{"formula": "FePt2Hg", "sg": "P4/mmm", "case": "(110) surface, 8.1 Å film", "xc": "r2SCAN", "remark": "doubtful: differences from other cells or methods may come from unequal k-meshes, smearings or other settings", "largest spin moment on one atom [μB]": 3.428}